Simulation summary

compound	space group	theory	result
monoclinic AgCd30CmTe24S8	#8	r²SCAN+rVV10	unit cell volume (128 atoms) 4078 Å³
CaMg4Cu	Pmma	r²SCAN	unit cell volume (12 atoms) 277.6 Å³